{"formula": "tetragonal Sc2MgIn2", "sg": "P4/mbm", "xc": "r2SCAN", "plasma frequency [eV]": 3.25, "rms electron group velocity at E_F [×10⁵ m/s]": 3.84, "ρ_0 × λ [×10⁻¹⁶ Ω m²]": 18.8, "plasma frequency along the direction where it is lowest [eV]": 2.98, "largest principal plasma frequency [eV]": 3.74, "resistivity × MFP along the best axis [×10⁻¹⁶ Ω m²]": 13.5}
{"formula": "rhombohedral BaIr2Zn", "sg": "R-3m", "xc": "r2SCAN", "density of states at the Fermi energy including spin-orbit interaction [per eV per atom]": 0.66}